Computed values

We ran r²SCAN on TbPdIn (P-62m) and found that its shear modulus G is 28.8 GPa, its modulus of elasticity is 78.6 GPa, its Poisson ratio (ν) is 0.36, its density is 9.67 g/cc, its B is 95.0 GPa and its universal anisotropy index (5G_V/G_R + K_V/K_R − 6) is 0.88. When the aluminum chloride (110) surface (C2/m) (outermost layer Cl, subsurface Al, from the bulk band edges) is calculated with r2SCAN+rVV10, the E_vac − E_VBM is 9.2 eV. We ran r²SCAN on Pd8SnSb2 (C2/m) and found that its atomic volume is 17 Å3/atom. We ran r²SCAN on NaBa3SbO6 (R-3c) and found that its shear modulus G is 43.7 GPa, its modulus of elasticity is 113 GPa, its Poisson ratio (ν) is 0.29, its density is 5.94 g/cc, its B is 90.2 GPa and its universal anisotropy index (5G_V/G_R + K_V/K_R − 6) is 0.14. We ran r2SCAN+D4 on CsBrF2 (Pnnm) (at 2 GPa) and found that its orientationally averaged electronic relative permittivity ε_r,∞ is 2.562 and its polarization-averaged long-wavelength refractive index is 1.601. When HfPd2Au6 (C2/m) is calculated with r²SCAN, the shear modulus G is 40.0 GPa, the modulus of elasticity is 111 GPa, the Poisson ratio (ν) is 0.38, the density is 16.9 g/cc, the B is 159 GPa and the universal anisotropy index (5G_V/G_R + K_V/K_R − 6) is 0.53. We ran r²SCAN on Sr2ScO3Cl (P4/nmm) and found that its softest optical mode frequency at q = 0 (negative if unstable) is 54.82 1/cm, its orientationally averaged electronic relative permittivity ε_r,∞ is 3.568, its polarization-averaged long-wavelength refractive index is 1.889 and its birefringence (n_e − n_o) is -0.010. We ran r2SCAN+U+rVV10 on CoSn2O6 (Pbcn) and found that its maximum local moment m_max is 0.91 μ_B, its saturation magnetization is 0.00 T and its FM stabilisation energy against the most favourable competing order is -8 meV per magnetic atom. When an antimony-for-tin substitution in Cu2CdSnTe2S2 (Fmm2) is calculated with r2SCAN+rVV10 with HSE06 band edges, the number of unpaired electrons in the +1 charge state is 0.00, the number of unpaired electrons in the 0 charge state is 1 and the number of unpaired electrons in the -1 charge state is 0.00. When NaAgMnCl6 (C2) is calculated with r2SCAN+U+rVV10, the distance to the convex hull is 22 meV atom⁻¹ and the density is 3.10 g/cc. We ran HSE06 on Y5Ag2In (I4/mcm) and found that its near-Fermi-level density of states (DOS, window half-width ≈ 0.4 eV) is 0.916 states/eV per atom. When Zr2IrAu (P4/mmm) is calculated with r²SCAN, the L* value is 79, the redness (a*) is 3, the CIE b* is 12 and the metric chroma C*_ab is 12. When Sr3ScV2O9 (P-3m1) is calculated with r2SCAN+U, the ρλ product along the least favorable axis is 68.1 ×10⁻¹⁶ Ω m² and the spin polarization P of the electric current is 100 %. When Ti2Mn2Sn (Cmmm) is calculated with r²SCAN, the D(E_F) is 0.74 per eV per atom. When interstitial Li in 1T-HfS2 (P-3m1) (in the growth that favours it most) is calculated with r2SCAN+rVV10 with HSE06 band edges, the formation energy E_f of the defect with charge +1 for a Fermi level at the top of the valence band is -1.75 eV and the formation energy E_f of the defect with charge 0 for a Fermi level at the top of the valence band is 0.08 eV. We ran mBJ on LaAuSbH (P3m1) and found that its theoretical band gap E_g is 0.4 eV. When cesium hexabromouranate(V) (R-3m) is calculated with r2SCAN+U, the average electron effective mass is 5.10 m_e. We ran r2SCAN+rVV10 on C6H8AgN3O2 (P21) and found that its elastic constant C11 is 45.8 GPa, its elastic constant C12 is 10.2 GPa, its elastic constant C13 is 35.8 GPa, its elastic constant C22 is 22.4 GPa, its elastic constant C23 is 11.8 GPa and its elastic constant C33 is 95.6 GPa. When ScHfInAl (P4mm) is calculated with r²SCAN, the modulus of the Sc atomic spin moment with SO coupling is 0.36 μ_B and the spin contribution to the total magnetic moment with SOC is 0.57 μB per formula unit. When Y4MnGa12 (Im-3m) is calculated with r²SCAN, the log-log slope of magnetic moment versus volume is 1.17 and the B is 79.9 GPa. We ran r2SCAN+rVV10 on Ba2TaS4 (I4/mmm) and found that its elastic constant C11 is 153 GPa, its elastic constant C12 is 38.3 GPa, its elastic constant C13 is 36.1 GPa, its elastic constant C33 is 120 GPa, its elastic constant C44 is 24.1 GPa and its elastic constant C66 is 35.9 GPa. When W2MoAl3N6 (P3m1) is calculated with PBEsol, the a is 3.004 Å and the lattice parameter c is 16.98 Å. We ran r²SCAN on CaAl2TiO6 (C2/c) and found that its density-of-states mass of conduction electrons is 14 m_e, its N_c at 300 K is 1.3e+21 cm^-3, its energy difference between the first and second conduction bands is 0.00 eV, its effective mass of holes is 10 m_e, its hole DOS mass m_dh is 12 m_e and its valence-band effective DOS at 300 K is 1e+21 cm^-3. When LaAg2Sn (P63/mmc) is calculated with r²SCAN, the d_NN(Ag–Sn) is 2.92 Å and the d_NN(La–Ag) is 3.16 Å.